Calculated properties

Ag2MnO2(PO4) [C2/m] by HSE06 -> m_h* (DOS) 4.7 m_0, effective density of states for holes at room temperature 2.5e+20 cm^-3
KYCoBr6 [C2] by r²SCAN+U+rVV10 -> separation of the two highest valence bands in the VBM spin channel 0.01 eV
Y2NbRuSi2 [P-4m2] by r²SCAN -> mean Bader basin volume V_Bader of Y 17.2 Å3, mean Bader basin volume V_Bader of Nb 14.8 Å3, mean Bader basin volume V_Bader of Ru 20.1 Å3, mean Bader basin volume V_Bader of Si 24.4 Å3
NaBrO3 [P213], 300 K by r²SCAN -> phonon frequency below which 50% of the heat is carried 40 cm-1, phonon frequency below which 90% of the heat is carried 87 cm-1
GaAl3Sb4 [P-43m], electrons by HSE06 + SOC -> peak τ-scaled power factor σS²/τ at room temperature 2.9 ×10¹⁰ W/(m K² s), peak τ-scaled power factor σS²/τ at 600 K 14 ×10¹⁰ W/(m K² s), peak τ-scaled power factor σS²/τ at 900 K 36 ×10¹⁰ W/(m K² s)
CsRbAgBi [P21/m] by r²SCAN+rVV10 -> mean Bader charge on cesium atoms 0.69 e, mean Bader charge on rubidium atoms 0.71 e, mean Bader charge on silver atoms -0.34 e, mean Bader charge on bismuth atoms -1.06 e
CaGa4 [I4/mmm] by r²SCAN -> theoretical density 5.34 g/cm3
Rb3DyV2O8 [P-3m1] by r²SCAN (remark: 4f levels left out) -> energy above the convex hull 0.0 meV/atom, theoretical density 4.41 g/cm3